HLE16 predicts that orthorhombic ZnCdSSe (space group Pmn2₁) has a mean electronic dielectric constant ε∞ of 4.691 and a long-wavelength index of refraction (isotropic average) of 2.166.

PBEsol predicts that K2Mg3PbP4 (space group C222) (remark: doubtful) has a mean electronic dielectric constant ε∞ of 8.753 and a long-wavelength index of refraction (isotropic average) of 2.959.

PBEsol gives triclinic GaNaGeSeS₃ (space group P1) a mean electronic dielectric constant ε∞ of 5.283 and a long-wavelength index of refraction (isotropic average) of 2.298.

r²SCAN gives Rb2CaMgAs2 (space group P-4m2) (on the lattice of Rb2CaMgSb2) (remark: doubtful) a mean electronic dielectric constant ε∞ of 5.920 and a long-wavelength index of refraction (isotropic average) of 2.433.

PBEsol predicts that trigonal PtNaRbC₂ (space group P3m1) (remark: doubtful) has a mean electronic dielectric constant ε∞ of 10.53 and a long-wavelength index of refraction (isotropic average) of 3.245.

r2SCAN+D3(BJ) gives monoclinic Si₂GeO₆ (space group Cm) a mean electronic dielectric constant ε∞ of 3.366 and a long-wavelength index of refraction (isotropic average) of 1.835.